Simulation summary

ZnGe<sub>4</sub>Te<sub>5</sub> in #156 (carriers: electrons) was studied in full matrix elements in PBEsol, on HSE06's bands, where its electron mobility calculated with full electron–phonon matrix elements equals 260 cm² V⁻¹ s⁻¹. Within full matrix elements in PBEsol, on HSE06's bands, Sc<sub>2</sub>TeSe<sub>2</sub> in #71 is found to have an electron mobility calculated with full electron–phonon matrix elements of 75 cm² V⁻¹ s⁻¹ and a μ<sub>h</sub> from full matrix elements of 300 cm² V⁻¹ s⁻¹. Within full matrix elements in PBEsol, on HSE06's bands, ScAgO<sub>2</sub> in #194 (carriers: electrons) is found to have an electron mobility calculated with full electron–phonon matrix elements of 85 cm² V⁻¹ s⁻¹. c-BP (carriers: both) was studied in full matrix elements in PBEsol, on HSE06's bands, where its electron mobility calculated with full electron–phonon matrix elements equals 1700 cm² V⁻¹ s⁻¹ and its μ<sub>h</sub> from full matrix elements equals 1100 cm² V⁻¹ s⁻¹. Within full matrix elements in PBEsol, on HSE06's bands, AlCdCuTe<sub>3</sub> in #8 is found to have an electron mobility calculated with full electron–phonon matrix elements of 1400 cm² V⁻¹ s⁻¹.